barium yttrium oxide (BaY2O4) in #63, hole-type charge carriers by r²SCAN with spin–orbit coupling → thermoelectric power (TEP) at 600 K with doping of 1e+18 per cubic centimetre 826 μV/K, thermoelectric power (TEP) at 600 K with doping of 1e+19 per cubic centimetre 628 μV/K, thermoelectric power (TEP) at 600 K with doping of 1e+20 per cubic centimetre 430 μV/K, thermoelectric power (TEP) at 600 K with doping of 1e+21 per cubic centimetre 233 μV/K
BiNdBa2O6 in #12, CB electrons by r²SCAN with spin–orbit coupling → thermoelectric power (TEP) at 600 K with doping of 1e+18 per cubic centimetre -509 μV/K, thermoelectric power (TEP) at 600 K with doping of 1e+19 per cubic centimetre -316 μV/K, thermoelectric power (TEP) at 600 K with doping of 1e+20 per cubic centimetre -163 μV/K, thermoelectric power (TEP) at 600 K with doping of 1e+21 per cubic centimetre -66 μV/K
YBa2GeS5 in #36, CB electrons by r²SCAN with spin–orbit coupling (remark: The undoped crystal's own electrons and holes change the coefficient by 10 μV/K or more up to 10²⁰ per cm³ at 300 K, up to 10²¹ at 600 K and up to 10²¹ at 900 K, and the second set's often at heavier doping and lower temperature too. Those values, of which some even have their sign reversed, hang on the overlap, and on giving electrons and holes the same relaxation time. r2SCAN can close a real gap. HSE06 gives these bands no gap) → thermoelectric power (TEP) at 600 K with doping of 1e+18 per cubic centimetre 0 μV/K, thermoelectric power (TEP) at 600 K with doping of 1e+19 per cubic centimetre 0 μV/K, thermoelectric power (TEP) at 600 K with doping of 1e+20 per cubic centimetre 1 μV/K, thermoelectric power (TEP) at 600 K with doping of 1e+21 per cubic centimetre 3 μV/K
indium oxybromide (InOBr) in #59, CB electrons by r²SCAN with spin–orbit coupling → thermoelectric power (TEP) at 600 K with doping of 1e+18 per cubic centimetre -425 μV/K, thermoelectric power (TEP) at 600 K with doping of 1e+19 per cubic centimetre -233 μV/K, thermoelectric power (TEP) at 600 K with doping of 1e+20 per cubic centimetre -82 μV/K
ScLiCs2I6 in #164, CB electrons by r²SCAN with spin–orbit coupling → thermoelectric power (TEP) at 600 K with doping of 1e+18 per cubic centimetre -731 μV/K, thermoelectric power (TEP) at 600 K with doping of 1e+19 per cubic centimetre -533 μV/K, thermoelectric power (TEP) at 600 K with doping of 1e+20 per cubic centimetre -337 μV/K, thermoelectric power (TEP) at 600 K with doping of 1e+21 per cubic centimetre -155 μV/K
ZnGa2Se4 in P-42m, holes by HSE06 with spin–orbit coupling → thermoelectric power (TEP) at 600 K with doping of 1e+18 per cubic centimetre 657 μV/K, thermoelectric power (TEP) at 600 K with doping of 1e+19 per cubic centimetre 460 μV/K, thermoelectric power (TEP) at 600 K with doping of 1e+20 per cubic centimetre 271 μV/K, thermoelectric power (TEP) at 600 K with doping of 1e+21 per cubic centimetre 121 μV/K
InSe2 in C2/m, electrons by r²SCAN with spin–orbit coupling (remark: The undoped crystal's own electrons and holes change the coefficient by 10 μV/K or more up to 10¹⁸ per cm³ at 600 K and up to 10¹⁹ at 900 K, and the second set's often at heavier doping and lower temperature too. Those values hang on the gap, and on giving electrons and holes the same relaxation time. r2SCAN usually makes a gap too narrow. HSE06 gives these bands a gap of 0.87 eV) → thermoelectric power (TEP) at 600 K with doping of 1e+18 per cubic centimetre -394 μV/K, thermoelectric power (TEP) at 600 K with doping of 1e+19 per cubic centimetre -238 μV/K, thermoelectric power (TEP) at 600 K with doping of 1e+20 per cubic centimetre -147 μV/K, thermoelectric power (TEP) at 600 K with doping of 1e+21 per cubic centimetre -80 μV/K
SnBa2 in #62, CB electrons by r²SCAN with spin–orbit coupling (remark: The undoped crystal's own electrons and holes change the coefficient by 10 μV/K or more up to 10¹⁹ per cm³ at 600 K and up to 10¹⁹ at 900 K, and the second set's often at heavier doping and lower temperature too. Those values hang on the gap, and on giving electrons and holes the same relaxation time. r2SCAN usually makes a gap too narrow. HSE06 gives these bands a gap of 0.38 eV) → thermoelectric power (TEP) at 600 K with doping of 1e+18 per cubic centimetre -102 μV/K, thermoelectric power (TEP) at 600 K with doping of 1e+19 per cubic centimetre -231 μV/K, thermoelectric power (TEP) at 600 K with doping of 1e+20 per cubic centimetre -114 μV/K, thermoelectric power (TEP) at 600 K with doping of 1e+21 per cubic centimetre -62 μV/K
Pt4Zr3Sb4 in #121, hole-type charge carriers by r²SCAN with spin–orbit coupling (remark: The undoped crystal's own electrons and holes change the coefficient by 10 μV/K or more up to 10¹⁸ per cm³ at 900 K, and the second set's often at heavier doping and lower temperature too. Those values hang on the gap, and on giving electrons and holes the same relaxation time. HSE06 gives these bands a gap of 1.31 eV) → thermoelectric power (TEP) at 600 K with doping of 1e+18 per cubic centimetre 660 μV/K, thermoelectric power (TEP) at 600 K with doping of 1e+19 per cubic centimetre 463 μV/K, thermoelectric power (TEP) at 600 K with doping of 1e+20 per cubic centimetre 274 μV/K, thermoelectric power (TEP) at 600 K with doping of 1e+21 per cubic centimetre 110 μV/K
TaSrAsO6 in #149, hole-type charge carriers by HSE06 with spin–orbit coupling (remark: The holes are so heavy that they may hop rather than move in bands, which the calculation assumes) → thermoelectric power (TEP) at 600 K with doping of 1e+18 per cubic centimetre 853 μV/K, thermoelectric power (TEP) at 600 K with doping of 1e+19 per cubic centimetre 654 μV/K, thermoelectric power (TEP) at 600 K with doping of 1e+20 per cubic centimetre 456 μV/K, thermoelectric power (TEP) at 600 K with doping of 1e+21 per cubic centimetre 257 μV/K
GaSr2BaO4F in #140, CB electrons by HSE06 with spin–orbit coupling → thermoelectric power (TEP) at 600 K with doping of 1e+18 per cubic centimetre -462 μV/K, thermoelectric power (TEP) at 600 K with doping of 1e+19 per cubic centimetre -268 μV/K, thermoelectric power (TEP) at 600 K with doping of 1e+20 per cubic centimetre -102 μV/K
SrHCl in P4/nmm, electrons by r²SCAN with spin–orbit coupling → thermoelectric power (TEP) at 600 K with doping of 1e+18 per cubic centimetre -509 μV/K, thermoelectric power (TEP) at 600 K with doping of 1e+19 per cubic centimetre -313 μV/K, thermoelectric power (TEP) at 600 K with doping of 1e+20 per cubic centimetre -135 μV/K